Computed values

Within r2SCAN meta-GGA, AsNpP (P4/nmm) is found to have an EFG tensor eigenvalue Vzz for As of -26.6 ×10²¹ V/m², a η of the EFG at As of 0.00, a magnitude of CQ(As) of 200 MHz, a highest As NQR frequency of 100 MHz, an EFG tensor eigenvalue Vzz for P of 2.92 ×10²¹ V/m² and a η of the EFG at P of 0.00. Within r2SCAN meta-GGA, Al₂GaYbZn (I4mm) is found to have an EFG tensor eigenvalue Vzz for Zn of -1.65 ×10²¹ V/m², a η of the EFG at Zn of 0.00, a magnitude of CQ(Zn) of 4.87 MHz, a highest Zn NQR frequency of 1.46 MHz, an EFG tensor eigenvalue Vzz for Ga of -2.20 ×10²¹ V/m² and a η of the EFG at Ga of 0.00. Al₂O₇PbSb₂ (R32) was studied in r2SCAN meta-GGA, where its EFG tensor eigenvalue Vzz for Sb equals -33.8 ×10²¹ V/m², its η of the EFG at Sb equals 0.00, its magnitude of CQ(Sb) equals 443 MHz and its highest Sb NQR frequency equals 133 MHz. AcPaPb₂S₆ (R3) was studied in r2SCAN+rVV10, where its EFG tensor eigenvalue Vzz for Ac equals 12.8 ×10²¹ V/m², its η of the EFG at Ac equals 0.00, its EFG tensor eigenvalue Vzz for Pa equals 5.01 ×10²¹ V/m² and its η of the EFG at Pa equals 0.00. Ag₂CrS₆Ti₂ (C2/m) was studied in r2SCAN meta-GGA, where its EFG tensor eigenvalue Vzz for Ag equals -14.5 ×10²¹ V/m², its η of the EFG at Ag equals 0.38, its EFG tensor eigenvalue Vzz for Cr equals 1.72 ×10²¹ V/m², its η of the EFG at Cr equals 0.15, its magnitude of CQ(Cr) equals 6.22 MHz and its highest Cr NQR frequency equals 3.12 MHz. Within r2SCAN+rVV10, C₉H₄N₃OSTl (P2₁/c) is found to have an EFG tensor eigenvalue Vzz for S of 16.8 ×10²¹ V/m², a η of the EFG at S of 0.84, a magnitude of CQ(S) of 28.2 MHz and a highest S NQR frequency of 15.7 MHz. Rb4RhSbCl12 (P4/mmm) was studied in r2SCAN+rVV10, where its EFG tensor eigenvalue Vzz for Sb equals -0.062 ×10²¹ V/m², its η of the EFG at Sb equals 0.00, its magnitude of CQ(Sb) equals 0.814 MHz and its highest Sb NQR frequency equals 0.244 MHz. Cl₆GeInTl (P312) was studied in r2SCAN+rVV10, where its EFG tensor eigenvalue Vzz for Tl equals -2.61 ×10²¹ V/m², its η of the EFG at Tl equals 0.00, its EFG tensor eigenvalue Vzz for In equals -0.28 ×10²¹ V/m², its η of the EFG at In equals 0.00, its magnitude of CQ(In) equals 5.26 MHz and its highest In NQR frequency equals 0.877 MHz. Cl₁₂K₂Sn₅ (C2/m) was studied in r2SCAN+rVV10, where its EFG tensor eigenvalue Vzz for K equals 0.80 ×10²¹ V/m², its η of the EFG at K equals 0.64, its magnitude of CQ(K) equals 1.17 MHz and its highest K NQR frequency equals 0.625 MHz. Co₂FePt (I4/mmm) was studied in r2SCAN meta-GGA, where its EFG tensor eigenvalue Vzz for Fe equals -1.69 ×10²¹ V/m², its η of the EFG at Fe equals 0.00 and its η of the EFG at Co equals 0.00. Within r2SCAN meta-GGA, Nb4Co4Si7 (I4/mmm) is found to have an EFG tensor eigenvalue Vzz for Co of -1.07 ×10²¹ V/m², a η of the EFG at Co of 0.26, a magnitude of CQ(Co) of 10.9 MHz and a highest Co NQR frequency of 2.32 MHz. Within r2SCAN+rVV10, AgCuCl6 (P-1) is found to have an EFG tensor eigenvalue Vzz for Ag of -1.91 ×10²¹ V/m², a η of the EFG at Ag of 0.43, an EFG tensor eigenvalue Vzz for Cu of -10.0 ×10²¹ V/m², a η of the EFG at Cu of 0.02, a magnitude of CQ(Cu) of 53.4 MHz and a highest Cu NQR frequency of 26.7 MHz. Within r2SCAN+rVV10, HO₄STl (P2₁/c) is found to have an EFG tensor eigenvalue Vzz for S of 5.30 ×10²¹ V/m², a η of the EFG at S of 0.49, a magnitude of CQ(S) of 8.90 MHz and a highest S NQR frequency of 4.62 MHz. Within r2SCAN meta-GGA, Cr₂S₂Sb (P2₁/m) is found to have an EFG tensor eigenvalue Vzz for Sb of -23.5 ×10²¹ V/m², a η of the EFG at Sb of 0.08, a magnitude of CQ(Sb) of 308 MHz and a highest Sb NQR frequency of 92.3 MHz. BPdPt₂ (Cmcm) was studied in r2SCAN meta-GGA, where its EFG tensor eigenvalue Vzz for Pd equals 3.24 ×10²¹ V/m², its η of the EFG at Pd equals 0.41, its magnitude of CQ(Pd) equals 51.7 MHz, its highest Pd NQR frequency equals 15.0 MHz and its EFG tensor eigenvalue Vzz for B equals -0.17 ×10²¹ V/m². B₂BaO₄ (Imma) was studied in r2SCAN meta-GGA, where its EFG tensor eigenvalue Vzz for Ba equals -2.59 ×10²¹ V/m², its η of the EFG at Ba equals 0.42, its magnitude of CQ(Ba) equals 14.8 MHz, its highest Ba NQR frequency equals 7.60 MHz, its EFG tensor eigenvalue Vzz for B equals 0.38 ×10²¹ V/m² and its η of the EFG at B equals 0.03. Within r2SCAN+rVV10, Br₅CdKZn (C2/c) is found to have an EFG tensor eigenvalue Vzz for Zn of -1.12 ×10²¹ V/m², a η of the EFG at Zn of 0.44, a magnitude of CQ(Zn) of 3.30 MHz and a highest Zn NQR frequency of 0.955 MHz. Within r2SCAN+rVV10, Ba2CdSbP (P21/m) is found to have an EFG tensor eigenvalue Vzz for Cd of 22.8 ×10²¹ V/m², a η of the EFG at Cd of 0.48, an EFG tensor eigenvalue Vzz for Sb of -11.3 ×10²¹ V/m², a η of the EFG at Sb of 0.63, a magnitude of CQ(Sb) of 148 MHz and a highest Sb NQR frequency of 41.6 MHz. Within r2SCAN meta-GGA, B₄CoW₃ (Pmm2) is found to have an EFG tensor eigenvalue Vzz for Co of 1.96 ×10²¹ V/m², a η of the EFG at Co of 0.60, a magnitude of CQ(Co) of 19.9 MHz and a highest Co NQR frequency of 4.10 MHz. SrCeCuSe2S (Cmcm) was studied in r2SCAN+rVV10, where its EFG tensor eigenvalue Vzz for Sr equals -2.63 ×10²¹ V/m², its η of the EFG at Sr equals 0.82, its magnitude of CQ(Sr) equals 19.4 MHz, its highest Sr NQR frequency equals 3.06 MHz, its EFG tensor eigenvalue Vzz for Cu equals -0.85 ×10²¹ V/m² and its η of the EFG at Cu equals 0.21. P₃SSc₈Se₄ (R3̄m) was studied in r2SCAN meta-GGA, where its EFG tensor eigenvalue Vzz for P equals -0.14 ×10²¹ V/m², its η of the EFG at P equals 0.01 and its EFG tensor eigenvalue Vzz for S equals 0.00 ×10²¹ V/m². CNS₂Zr₄ (P3̄m1) was studied in r2SCAN meta-GGA, where its EFG tensor eigenvalue Vzz for C equals 0.45 ×10²¹ V/m², its η of the EFG at C equals 0.00, its EFG tensor eigenvalue Vzz for N equals 0.06 ×10²¹ V/m², its η of the EFG at N equals 0.00, its magnitude of CQ(N) equals 0.031 MHz and its highest N NQR frequency equals 0.023 MHz. Co₂GaZr₅ (I4/mcm) was studied in r2SCAN meta-GGA, where its EFG tensor eigenvalue Vzz for Co equals 4.08 ×10²¹ V/m², its η of the EFG at Co equals 0.71, its magnitude of CQ(Co) equals 41.5 MHz, its highest Co NQR frequency equals 8.42 MHz, its EFG tensor eigenvalue Vzz for Ga equals -5.38 ×10²¹ V/m² and its η of the EFG at Ga equals 0.01. Cu₂GeHgSe₂Te₂ (Fmm2) was studied in r2SCAN+rVV10, where its EFG tensor eigenvalue Vzz for Cu equals 0.95 ×10²¹ V/m², its η of the EFG at Cu equals 0.27, its magnitude of CQ(Cu) equals 5.07 MHz, its highest Cu NQR frequency equals 2.56 MHz and its EFG tensor eigenvalue Vzz for Ge equals 1.33 ×10²¹ V/m². Within r2SCAN meta-GGA, Pd₂PtZr (Cmcm) is found to have an EFG tensor eigenvalue Vzz for Zr of -3.99 ×10²¹ V/m², a η of the EFG at Zr of 0.19, a magnitude of CQ(Zr) of 17.0 MHz, a highest Zr NQR frequency of 5.06 MHz, an EFG tensor eigenvalue Vzz for Pd of 7.69 ×10²¹ V/m² and a η of the EFG at Pd of 0.19. Within r2SCAN+U, FeO₉P₃Tl (P1) is found to have an EFG tensor eigenvalue Vzz for Tl of -10.5 ×10²¹ V/m², a η of the EFG at Tl of 0.12, an EFG tensor eigenvalue Vzz for Fe of 19.5 ×10²¹ V/m² and a η of the EFG at Fe of 0.43. Within r2SCAN+rVV10, K₂LiP₂Sc (Ibam) is found to have an EFG tensor eigenvalue Vzz for P of 3.22 ×10²¹ V/m² and a η of the EFG at P of 0.22. Al₂CoIr₂MnZr₂ (P4̄m2) was studied in r2SCAN meta-GGA, where its EFG tensor eigenvalue Vzz for Al equals -0.39 ×10²¹ V/m², its η of the EFG at Al equals 0.23, its magnitude of CQ(Al) equals 1.37 MHz and its highest Al NQR frequency equals 0.407 MHz. Within r2SCAN meta-GGA, AgAlF₆Sr (P3̄1c) is found to have an EFG tensor eigenvalue Vzz for Al of -0.036 ×10²¹ V/m², a η of the EFG at Al of 0.00, a magnitude of CQ(Al) of 0.126 MHz, a highest Al NQR frequency of 0.038 MHz, an EFG tensor eigenvalue Vzz for F of 5.79 ×10²¹ V/m² and a η of the EFG at F of 0.82. AuInS₃Sn (Cmcm) was studied in r2SCAN meta-GGA, where its EFG tensor eigenvalue Vzz for In equals 8.04 ×10²¹ V/m², its η of the EFG at In equals 0.22, its magnitude of CQ(In) equals 150 MHz, its highest In NQR frequency equals 24.9 MHz, its EFG tensor eigenvalue Vzz for Sn equals 17.3 ×10²¹ V/m² and its η of the EFG at Sn equals 0.68. GaGeLiO₄ (R3̄) was studied in r2SCAN meta-GGA, where its EFG tensor eigenvalue Vzz for Li equals 0.125 ×10²¹ V/m², its η of the EFG at Li equals 0.57, its magnitude of CQ(Li) equals 0.121 MHz, its highest Li NQR frequency equals 0.064 MHz, its EFG tensor eigenvalue Vzz for Ga equals -5.31 ×10²¹ V/m² and its η of the EFG at Ga equals 0.83. Within r2SCAN meta-GGA, FeMnTa (Imma) is found to have an EFG tensor eigenvalue Vzz for Ta of 0.99 ×10²¹ V/m², a η of the EFG at Ta of 0.14, a magnitude of CQ(Ta) of 75.8 MHz, a highest Ta NQR frequency of 16.2 MHz, an EFG tensor eigenvalue Vzz for Mn of -3.40 ×10²¹ V/m² and a η of the EFG at Mn of 0.03.